Calculated properties

Compound; Space group; System; Functional; Remark; Result; measured
Zn4P6N12Se(100) surface; #217; top layer half a layer of P, then 2 Zn; DFT-r2SCAN; -; outward relaxation of surface P atoms relative to the slab center 0.16 Å; -
Nd2TeS2; #164; -; r2SCAN and r2SCAN+rVV10; -; "ε_∞ 7.08; ionic dielectric constant 8.10; refractive index (RI) 2.66; optical anisotropy Δn 0.023; reflectance R (hν < E_g) 0.206; electronic polarisability 23.0 Å³ per formula unit"; -
CuPdIrLa2; #129; -; DFT-r2SCAN; -; "PDOS(E_F) of lanthanum 5d orbitals per eV per atom of La 0.39; PDOS(E_F) of lanthanum 4f orbitals per eV per atom of La 0.043; PDOS(E_F) of iridium 5d orbitals per eV per atom of Ir 0.10; PDOS(E_F) of palladium 4d orbitals per eV per atom of Pd 0.11; PDOS(E_F) of copper 3d orbitals per eV per atom of Cu 0.075"; -
Mg3TiRh4; P4/mmm; +3.6% uniaxial strain along [001]; N12-SX; -; theoretical band-gap energy 0.00 eV; -
Mo3SSe4Te; Cm; -3.6% biaxial strain in the (100) plane; GFN1-xTB (tight binding); doubtful: it relaxed to a cell whose proportions differ from the given one's by over 8%; atomic volume 18.8 A^3/atom; -
C; Fd-3m; -; LAK; -; "elastic stiffness coefficient c33 1117 GPa; elastic stiffness coefficient c44 597 GPa; elastic stiffness coefficient c66 597 GPa"; C44 = 575.8 GPa (diamond, single crystal, 298 K)
Ni2CeSrP2; #164; -; DFT-r2SCAN; -; "saturation magnetization 0.054 T; spin polarization of the density of states at the Fermi level 65 %"; -
Ba3GeO (010) deposited on Tb2O2Te (102); -; -; r2SCAN+rVV10; -; "interface separation energy 1.15 J m-2; shortest interatomic distance across the interface 2.12 Å; potential step due to the interface dipole -0.54 eV"; -
In3AlSb4; P-43m; -; r2SCAN+rVV10; -; "κ_lat along the a axis at 300 K from the phonon Boltzmann equation in r2SCAN 12.19 W/(m·K); lattice thermal conductivity along the b axis at 300 K (BTE, r2SCAN) 12.19 W/(m·K); c-axis lattice thermal conductivity at 300 K from the Boltzmann transport equation with r2SCAN 12.19 W/(m·K); thermal-conductivity-weighted median phonon mean free path at 300 K from r2SCAN BTE calculations 245.7 nm; average lattice thermal conductivity κ_L at 300 K without isotope scattering (Boltzmann transport equation, r2SCAN) 12.25 W/(m·K); Γ_4ph/Γ_total of heat-carrying phonons at 300 K (r2SCAN, BTE) 20.2 %"; -
FeTaB4; #191; -; DFT-r2SCAN; -; "shortest B–B distance 1.76 Å; shortest Fe–B bond length 2.33 Å; shortest Ta–B bond length 2.43 Å"; -
TiZr2Mg3N6; #12; holes; HSE06 + spin-orbit coupling; -; "maximum power factor divided by relaxation time at 300 K 16 ×10¹⁰ W/(m K² s); maximum power factor divided by relaxation time at 600 K 47 ×10¹⁰ W/(m K² s); maximum power factor divided by relaxation time at 900 K 76 ×10¹⁰ W/(m K² s)"; -
SnMgSr; #62; -; DFT-HSE06; -; theoretical band-gap energy 0.00 eV; -
GaAgSc; #44; -; DFT-PBEsol; -; "mean density of states in a window of roughly ±0.4 eV centred on E_F 0.590 states/eV per atom; Voigt–Reuss–Hill shear modulus 48.39 GPa; E_VRH 124.2 GPa; direction-averaged ω_p 3.764 eV; directionally averaged resistivity–mean free path product 16.61 10⁻¹⁶ Ω m²; ν_VRH 0.283"; -
amorphous hafnium titanium lutetium oxide (Hf0.6Ti0.35Lu0.05O1.975); -; -; r2SCAN with HSE06's shift; a learned potential made the glass; "theoretical Tauc gap energy E_T 4.289 eV; index of refraction (n) for 633 nm light 2.191"; -
MoLiO2; #166; -; r2SCAN+U; -; net magnetization per magnetic atom after relaxation of the spin directions 0.00 μ_B; -
HfSeH2; #31; uniaxial strain ε = -1% along [100]; r2SCAN+SOC; -; atomic volume 11.9 A^3/atom; -
YAg5Zn2; Immm; -; DFT-r2SCAN; -; "single-crystal elastic constant C44 18.3 GPa; single-crystal elastic constant C55 50.6 GPa; single-crystal elastic constant C66 32.9 GPa"; -
Cu6As; #166; -; DFT-r2SCAN; -; density of electronic states at ε_F 0.24 per eV per atom; -
ScAlB4; Cmmm; -; DFT-r2SCAN; -; theoretical band-gap energy 0.00 eV; -
Ca2CuP; P21/m; -; DFT-r2SCAN; -; formation energy per atom -0.78 eV/atom; -
Ni9TiSb2; #123; 121Sb Mössbauer effect; DFT-r2SCAN; -; "Sb IS vs. InSb 3.11 mm/s; e²qQ for Sb -1.11 mm/s; Sb-site V_zz 2.54 ×10²¹ V/m²; (V_xx − V_yy)/V_zz at the Sb site 0.00"; -
FeMnNaS3; #11; -; DFT-r2SCAN; -; net magnetization 0.00 Bohr magnetons per atom; -
SnCaCl6; #148; -; DFT (LDA); -; "elastic stiffness coefficient c33 54.19 GPa; elastic stiffness coefficient c44 20.89 GPa; ν_VRH 0.314; aggregate compressional wave velocity V_P 4.202 km/s; polycrystalline transverse sound velocity 2.187 km/s; θ_D from elastic constants 252.6 K"; -
W3NbTa3; #38; -; PET-MAD-S 1.6 (machine-learned potential); -; "polycrystalline transverse sound velocity 2.014 km/s; θ_D from elastic constants 260.8 K"; -
WSrBa2O6; #148; substitutional fluorine on the oxygen site; r2SCAN with HSE06 band edges; further charges may be stable; "ε(0/+) − E_v 3.75 eV; E_c − ε(0/+) 0.68 eV"; -
PtRu; #123; +4.5% [100]/[001] shear strain; DFT-HSE06; -; lowest zone-centre optic mode frequency (negative when imaginary) 146.8 1/cm; -
Cd0.3125Mg0.6875S/MgS heterojunction on GaAs(001); -; -; HSE06 + spin-orbit coupling; -; "conduction band discontinuity ΔE_c (positive if higher in the second layer) 0.604 eV; valence band discontinuity ΔE_v (positive if higher in the first layer) 0.404 eV; theoretical band gap E_g of the first layer 3.526 eV; theoretical band gap E_g of the second layer 4.534 eV"; -
CoMn3W2; #166; -; DFT-r2SCAN; -; "Co-site V_zz -0.96 ×10²¹ V/m²; (V_xx − V_yy)/V_zz at the Co site 0.16; Co quadrupolar coupling constant C_Q (absolute value) 9.77 MHz; position of the highest-frequency peak in the cobalt NQR spectrum 2.09 MHz"; -
wurtzite aluminium nitride; #186; substitutional silicon on the nitrogen site; r2SCAN with HSE06 band edges; further charges may be stable; "ε(+/2+) − E_v 1.77 eV; E_c − ε(+/2+) 3.83 eV; ε(0/+) − E_v 2.43 eV; E_c − ε(0/+) 3.17 eV; ε(-/0) − E_v 3.07 eV; E_c − ε(-/0) 2.53 eV"; AlN (P63mc): defect level below the conduction band = 250 meV, or 0.25 eV (for Si, donor, activation energy), defect level below the conduction band = 62 meV (for Si, donor ionization energy, Si on cation site)
zinc-blende CdSe; F-43m; -3% uniaxial strain along [110]; DFT-HSE06; -; lowest zone-centre optic mode frequency (negative when imaginary) 163.1 1/cm; -
TaZr3Sc3N8; #166; -; DFT-r2SCAN; -; "single-crystal elastic constant C11 451 GPa; single-crystal elastic constant C12 113 GPa; single-crystal elastic constant C13 107 GPa; single-crystal elastic constant C33 393 GPa; single-crystal elastic constant C44 152 GPa; single-crystal elastic constant C14 -3.2 GPa"; -
SrIn2I4; C2/m; at 1 GPa; DFT-HSE06; -; theoretical minimum direct band gap 3.051 eV; -